Simulation summary

compound	functional	result
CdTe(110) (F-43m) deposited on BAs(110) (F-43m)	r2SCAN+rVV10	ideal work of separation 0.727 J/m^2; minimum distance across the interface d_min 2.38 Å; interface dipole potential step ΔV -0.739 eV
TmAu(100) (Pm-3m) deposited on TiSi(110) (Pnma), fit 2	r2SCAN+rVV10	ideal work of separation 2.63 J/m^2; minimum distance across the interface d_min 2.68 Å; CPD -0.761 eV